DFT results

formula  symmetry  method  result
LiRbSe  No. 129  r2SCAN+rVV10  G 14 GPa; Young modulus 36 GPa
CaCdNaP  No. 216  PBEsol+D3(BJ)  calculated minimum direct energy gap 0.184 eV